Simulation summary

With GGA-PBEsol, we obtain for tetragonal Al2SSe2 (I4_1md) a unit cell volume of 537.0 Å³, a number of atoms in the cell of 20 and a volume per atom of 26.85 Å³.

Calculations on PbSi4C5 (P3m1) with GGA-PBE yield a unit-cell volume of 119.8 Å³ and a number of formula units Z of 1.